We ran r²SCAN on trigonal SnLaSbO6 (P312, trigonal) and found that its unit cell volume (Z = 1) is 128.7 Å³ and its volume per atom is 14.30 Å³.

When SnPb2GeSi8 (Cm) is calculated with MACE-MPA-0 (machine-learned potential), the unit cell volume is 592.0 Å³, the number of formula units Z is 2 and the volume per atom is 24.67 Å³.

When orthorhombic Ga3P2Sb (Imm2, orthorhombic) is calculated with GGA-PBEsol, the unit cell volume (Z = 2) is 271.1 Å³.

When orthorhombic yttrium bromide (Cmcm, orthorhombic) is calculated with HSE06+D3, the unit cell volume (Z = 4) is 437.1 Å³.

When rhombohedral PbBrI (R-3m, rhombohedral) is calculated with LDA, the unit cell volume (hexagonal axes) is 645.4 Å³ and the number of atoms in the cell is 18.

When HfTeSe (P3m1) is calculated with rev-vdW-DF2, the unit cell volume is 82.38 Å³, the number of atoms in the cell is 3 and the volume per atom is 27.46 Å³.

We ran r²SCAN on monoclinic InScSe2 (Cm, monoclinic) and found that its unit cell volume (8 atoms) is 204.5 Å³ and its volume per atom is 25.57 Å³.

When monoclinic PbCs2Se3 (C2/m, monoclinic) is calculated with GGA-PBEsol, the unit cell volume (Z = 4) is 964.2 Å³ and the volume per atom is 40.17 Å³.

We ran LDA on Ag3Pt (Pm-3m) and found that its unit cell volume is 62.86 Å³ and its number of atoms in the cell is 4.

We ran rev-vdW-DF2 on trigonal Si6C5Sn (P3m1, trigonal) and found that its unit cell volume is 154.4 Å³ and its number of formula units Z is 1.

We ran SevenNet-l3i5+D3(BJ) (machine-learned potential) on trigonal GaCaLiAs2 (P3m1, trigonal) and found that its unit cell volume is 102.5 Å³, its number of formula units Z is 1 and its volume per atom is 20.50 Å³.

When wurtzite ZnS (P63mc) is calculated with r²SCAN-L, the unit cell volume (4 atoms) is 78.68 Å³.